Calculated properties

Cu2FeGeS4 in I-42m was studied in DFT-r2SCAN, where its closest Ge–S contact distance equals 2.26 Å, its closest Cu–S contact distance equals 2.28 Å and its closest Fe–S contact distance equals 2.32 Å.
BaN3Cl in P21/m, #11 was studied in r2SCAN shifted to the HSE06 gap, where its index of refraction along b at a wavelength of 589 nm equals 1.67, its index of refraction at 589 nm almost perpendicular to the ab-plane equals 1.68 and its n(589 nm) at 5° from the a axis equals 2.26.